Calculated properties

Crystal  Symmetry  Method  Mean Bader basin volume (Cs) [Å³]  Mean Bader basin volume (Pd) [Å³]  Mean Bader basin volume (Po) [Å³]  Mean Bader basin volume (O) [Å³]
Cs2PdPoO6  P-3m1  DFT-r2SCAN  36.3  11.4  13.5  17.0